Computed values

r2SCAN run on WFeSi in F-43m, cubic finished: electron effective mass m* = 0.17 m₀